Calculated properties

Task: estimate the PBEsol result for β-MoSi₂ (P6₂22).
Answer: median of the optical transition energies 3.014 eV

Q: What does TASK give for GeSe2 (P41212)?
A: The median of the optical transition energies is 5.612 eV.

Task: estimate the PBEsol result for calcite-type GaBO₃.
Answer: median of the optical transition energies 10.88 eV

Task: estimate the mBEEF result for wurtz-stannite Ag₂HgGeS₄.
Answer: median of the optical transition energies 5.156 eV

Q: What does r²SCAN give for Ca₂ZnWO₆ (I4/m)?
A: The median of the optical transition energies is 7.726 eV.

Task: estimate the r²SCAN result for Ca₃CdZn₂N₂As₂ (Pm).
Answer: median of the optical transition energies 3.857 eV

Q: What does revTPSS give for HP-clinoenstatite MgSiO₃?
A: The median of the optical transition energies is 12.68 eV.

Task: estimate the PBEsol result for BaZnGeS4 (P21/m).
Answer: median of the optical transition energies 5.808 eV

Q: What does HSE06 give for K₆OSe₂ (P3̄m1)?
A: The median of the optical transition energies is 6.833 eV.

Q: What does r²SCAN give for Ag₃Mg₂F₇ (I4/mmm) (external pressure of 16 GPa)?
A: The median of the optical transition energies is 11.70 eV.

Task: estimate the PBEsol result for Ga₅BAs₆ (Pm).
Answer: median of the optical transition energies 3.806 eV

Q: What does r²SCAN give for Li₂LaYS₄ (I4̄m2) (same cell size and shape as Li₂YLuS₄)?
A: The median of the optical transition energies is 6.490 eV.